Q: What does vdW-DF2 give for MgCd4S5 in R3m?
A: The conventional cell volume (hexagonal axes) is 811.9 Å³, the number of formula units Z is 3 and the volume per atom is 27.06 Å³.

Task: estimate the hybrid DFT (HSE06) result for Lu5 Ni2 Ru4 Y1 in I4/mmm.
Answer: unit cell volume (Z = 2) 442.6 Å³ and volume per atom 18.44 Å³

Task: estimate the DFT (PBEsol) result for Al3 Co3 W2 in P4mm.
Answer: unit cell volume 103.5 Å³ and number of atoms in the cell 8

Task: estimate the HSEsol result for ordered Hg<sub>0.25</sub>Zn<sub>0.75</sub>Se in Pmn2<sub>1</sub>.
Answer: volume of the unit cell (16 atoms) 379.5 Å³

Task: estimate the DFT (PBE) result for O3 Y2 in R-3c.
Answer: unit cell volume (hexagonal axes) 443.0 Å³, number of atoms in the cell 30 and volume per atom 14.77 Å³

Q: What does DFT (r2SCAN) give for Ti2Fe2CoGa in P-3m1?
A: The volume of the unit cell (6 atoms) is 73.14 Å³.

Task: estimate the r²SCAN+rVV10 result for Al2 Ge1 Mg1 N4 in I-42m.
Answer: volume of the unit cell 175.8 Å³, number of atoms in the cell 16 and volume per atom 10.99 Å³

Q: What does DFT (PBEsol) give for Mg1 Se4 W1 in P2/c?
A: The unit cell volume is 277.2 Å³ and the number of formula units Z is 2.

Q: What does r²SCAN-L give for Nb3 Pt2 in I4/mmm?
A: The cell volume is 168.2 Å³ and the number of atoms in the cell is 10.

Q: What does DFT (PBEsol) give for Bi1 Ca2 O6 Sb1 in R-3?
A: The cell volume V (hexagonal axes) is 421.4 Å³ and the number of formula units Z is 3.

Q: What does PET-OMAD-S (machine-learned potential) give for ordered Pt<sub>2</sub>Si<sub>0.75</sub>Ge<sub>0.25</sub> in P4/mmm?
A: The unit cell volume (12 atoms) is 186.6 Å³.

Task: estimate the hybrid DFT (HSE06) result for ZrPtCd2 in Fm-3m.
Answer: volume of the unit cell (Z = 4) 297.0 Å³